When a neutral Ga vacancy defect (Vac(Ga)) (next to 3 P and 1 S) in Ga3In2P3S3 in Pm (33-atom cell, from the pure elements) is calculated with HSE06 (remark: doubtful: it includes the strain energy of another functional's geometry), the formation energy is 4.55 eV.